{"formula": "tin ditelluride (SnTe2)", "sg": "I-42d", "xc": "r2SCAN+rVV10", "bulk over shear modulus": 1.62, "longitudinal sound speed [km/s]": 2.41, "transverse sound speed [km/s]": 1.40, "mean sound speed [km/s]": 1.55, "Debye temperature [K]": 138, "minimum lattice thermal conductivity [W/(m K)]": 0.26}